According to DFT (r2SCAN), rhombohedral LuPaO$_4$ [R-3m] has a unit cell volume (hexagonal axes, 18 atoms) of 228.1 Å³. According to BLYP, trigonal CsYSe$_2$ [P-3m1] has a conventional cell volume (4 atoms) of 140.4 Å³. At the DFT-PBE level, rock-salt lanthanum antimonide shows a volume of the conventional unit cell of 281.0 Å³ and a number of atoms in the cell of 8. According to hybrid DFT (HSE06), cubic LiSr$_4$Bi$_3$O$_{12}$ [Im-3m] has a unit cell volume (Z = 2) of 578.1 Å³ and a volume per atom of 14.45 Å³. At the hybrid DFT (HSE06) level, monoclinic CaIn$_2$TeS$_3$ [C2] shows a cell volume V (Z = 2) of 399.3 Å³ and a volume per atom of 28.52 Å³. According to r2SCAN+D3(BJ), monoclinic Sn$_3$GeS$_4$Se$_4$ [P2/m] has a unit cell volume of 287.1 Å³ and a number of formula units Z of 1. According to N12, tetragonal PdPt$_3$Zn$_4$ [P4/mmm] has a unit cell volume (8 atoms) of 112.4 Å³. According to DFT (LDA), orthorhombic nickel ditelluride [Pnnm] has a volume of the unit cell (6 atoms) of 131.0 Å³ and a volume per atom of 21.83 Å³. According to HSE06+D3, cubic krypton [Fm-3m] has a unit cell volume (4 atoms) of 218.2 Å³ and a volume per atom of 54.54 Å³. According to DFT (r2SCAN), orthorhombic V$_3$GeN [Cmcm] has a volume of the unit cell (Z = 4) of 234.6 Å³. At the PBE+D3 level, anduoite (ruthenium diarsenide) shows a unit cell volume of 99.72 Å³ and a number of formula units Z of 2. At the DFT (r2SCAN) level, orthorhombic Al$_3$InPAsSb$_2$ [Amm2] shows a unit cell volume of 426.4 Å³ and a number of atoms in the cell of 16. According to r2SCAN+rVV10, ZnIBr [Cc] has a volume of the conventional unit cell (Z = 4) of 390.4 Å³ and a volume per atom of 32.53 Å³. According to DFT (LDA), rhombohedral Li$_2$CaMgCl$_6$ [R3] has a conventional cell volume (hexagonal axes, Z = 3) of 599.8 Å³. According to DFT (r2SCAN), Mg2Au2Al3 [C2/m] has a unit cell volume (14 atoms) of 253.3 Å³ and a volume per atom of 18.09 Å³. According to vdW-DF2, NiAgAl2 [R3m] has a conventional cell volume (hexagonal axes) of 194.6 Å³, a number of atoms in the cell of 12 and a volume per atom of 16.22 Å³. According to PBE+U, Na2ZnVF7 [Imma] has a conventional cell volume of 594.4 Å³ and a number of formula units Z of 4. According to DFT (LDA), monoclinic Sn$_2$S$_3$Se [Cm] has a unit cell volume of 267.4 Å³ and a number of formula units Z of 2. At the vdW-DF2 level, tetragonal magnesium hafnate [P4mm] (remark: doubtful: it relaxed to a cell whose proportions differ from the given one's by over 8%) shows a volume of the unit cell of 74.01 Å³ and a number of atoms in the cell of 5. According to DFT (r2SCAN), AgAuIn3 [P2/m] has a unit cell volume (Z = 2) of 230.9 Å³ and a volume per atom of 23.09 Å³. At the DFT (r2SCAN) level, orthorhombic MgSc$_2$O$_4$ [Pnma] shows a unit cell volume of 304.9 Å³ and a number of atoms in the cell of 28. At the DFT (r2SCAN) level, tetragonal Cs$_2$ZnH$_4$ [I4/mmm] shows a conventional cell volume (14 atoms) of 257.6 Å³. According to DFT-PBE, boron carbide (B$_{13}$C$_2$) has a volume of the conventional unit cell (hexagonal axes) of 335.7 Å³, a number of formula units Z of 3 and a volume per atom of 7.460 Å³. At the HSE06+D3 level, monoclinic indium(III) bromide [C2/m] shows a unit-cell volume of 522.3 Å³ and a number of atoms in the cell of 16.